First-principles data

Sr2LuPaO6 in P2_1/c, monoclinic; r2SCAN; formation energy relative to the convex hull: 0.0 meV atom⁻¹; cohesive energy (E_coh): 6.78 eV atom⁻¹; volumetric mass density: 7.38 g cm⁻³; DFT+SOC formation energy: -3.659 eV atom⁻¹
CdPtPuO6 in P-31c; r2SCAN; formation energy relative to the convex hull: 84 meV atom⁻¹; cohesive energy (E_coh): 4.64 eV atom⁻¹; volumetric mass density: 9.03 g cm⁻³; DFT+SOC formation energy: -1.685 eV atom⁻¹
Na5ReN4 in Pmmn, orthorhombic; r2SCAN; formation energy relative to the convex hull: 0.0 meV atom⁻¹; cohesive energy (E_coh): 3.65 eV atom⁻¹; volumetric mass density: 3.86 g cm⁻³; DFT+SOC formation energy: -0.431 eV atom⁻¹
KPb2NpBr8 in P2/m, monoclinic; r²SCAN+U; formation energy relative to the convex hull: 42 meV atom⁻¹; volumetric mass density: 4.83 g cm⁻³
CsGaO2 in Pbca; r2SCAN; formation energy relative to the convex hull: 12 meV atom⁻¹; cohesive energy (E_coh): 4.28 eV atom⁻¹; volumetric mass density: 5.48 g cm⁻³
CoS in P4/m; r2SCAN; formation energy relative to the convex hull: 147 meV atom⁻¹; cohesive energy (E_coh): 4.20 eV atom⁻¹; volumetric mass density: 3.34 g cm⁻³; vs observed: CoS (P63/mmc): cohesive energy = 4.1 eV per atom, density = 5.95 g/cm³
C16H17NO4SZn in P2_1, monoclinic; r²SCAN+rVV10; formation energy relative to the convex hull: 194 meV atom⁻¹; cohesive energy (E_coh): 4.86 eV atom⁻¹; volumetric mass density: 1.63 g cm⁻³
Cs2LiBiCl6 in Fm-3m; r²SCAN+rVV10; formation energy relative to the convex hull: 0.0 meV atom⁻¹; cohesive energy (E_coh): 3.30 eV atom⁻¹; volumetric mass density: 3.99 g cm⁻³; DFT+SOC formation energy: -1.891 eV atom⁻¹
CsBiIn2I6 in R3, rhombohedral; r²SCAN+rVV10; formation energy relative to the convex hull: 95 meV atom⁻¹; cohesive energy (E_coh): 2.45 eV atom⁻¹; volumetric mass density: 4.70 g cm⁻³; DFT+SOC formation energy: -0.677 eV atom⁻¹
Mg3Co2O7 in Cmc2_1, orthorhombic; r²SCAN+U; formation energy relative to the convex hull: 137 meV atom⁻¹; volumetric mass density: 4.57 g cm⁻³
Bi3InSe6 in Cmc2_1, orthorhombic; r²SCAN+rVV10; formation energy relative to the convex hull: 68 meV atom⁻¹; cohesive energy (E_coh): 3.08 eV atom⁻¹; volumetric mass density: 7.08 g cm⁻³; DFT+SOC formation energy: -0.344 eV atom⁻¹
Rb2AgCrCl6 in Fm-3m, cubic; r²SCAN+U+rVV10; formation energy relative to the convex hull: 0.0 meV atom⁻¹; volumetric mass density: 3.59 g cm⁻³